DFT results

Compound & Space group & System & Method & Remark & Result & expt. \\
\hline
Ca$_4$GeN$_4$ & P2$_1$/c, monoclinic & Ge-site vacancy, at the chemical potential limit most favorable to the defect & r²SCAN with HSE06 band edges & - & charge-state -3 formation energy (E$_F$ at the VB maximum) 11.02 eV; charge-state -4 formation energy (E$_F$ at the VB maximum) 13.51 eV & - \\
UTiNb2O10 & Fddd & at 300 K & r2SCAN meta-GGA & - & cutoff frequency for 50% of the phonon heat transport 62 cm^-1; cutoff frequency for 90% of the phonon heat transport 336 cm^-1 & - \\
NaPbMgCl6 & P-31c & - & r²SCAN+rVV10 shifted to the HSE06 gap & - & n$_{⊥c}$ (λ = 589 nm) 2.41; n (E ∥ c, λ = 589 nm) 2.17 & - \\
AlNiY & Pbcm, orthorhombic & - & r2SCAN meta-GGA & - & ε$_2$ at 3 eV excluding the intraband (Drude) term 11; ε$_2$ at 5 eV excluding the intraband (Drude) term 7.0 & - \\
InAu$_5$ & C2/m, monoclinic & - & r2SCAN meta-GGA & - & real permittivity ε′ at 633 nm -13; imaginary part of the dielectric function at 633 nm 8.6 & - \\
ytterbium hexaboride & Pm$\bar{3}$m, cubic & - & DFT (PBE) & - & mean atomic volume 10.0 Å^3/atom & - \\
Ca$_2$OTe & P4/nmm, tetragonal & - & PET-OMat-S (machine-learned potential) & - & lowest ω$_{opt}$(Γ) (< 0 if imaginary) 58.20 cm^-1 & - \\
titanium(III) oxide & C2/m, monoclinic & - & r²SCAN+U & - & calculated band gap 1.05 eV & Ti2O3 (corundum, R-3c): band gap = 0.1 eV (approximate, low-temperature insulating phase) \\
Ca$_3$SrCs$_4$Br$_{12}$ & Im$\bar{3}$m, cubic & - & r²SCAN+rVV10 & - & cesium 5p occupation number per atom 6.0; centre of gravity of the occupied Cs 5p states with respect to the top of the valence band -6.65 eV; bromine 4p occupation number per atom 5.8; centre of gravity of the occupied Br 4p states with respect to the top of the valence band -1.04 eV & - \\
ZnO & F-43m & - & HSE12 & - & calculated band gap 2.87 eV & band gap = 3.27 eV (zinc blende) \\
BiMg$_2$O$_6$P & Pnma, orthorhombic & substitutional Al impurity at the Mg site, on the 4c site with fractional coordinates (0.4, 0.25, 0.19) & r²SCAN with HSE06 band edges & further charges may be stable & number of unpaired electrons (q = +1) 0.00; number of unpaired electrons (q = 0) 1 & - \\
AlBN$_2$ & Pmc2$_1$, orthorhombic & (100) biaxial strain, ε = -1.2% & PET-OMat-S (machine-learned potential) & - & mean atomic volume 8.0 Å^3/atom & - \\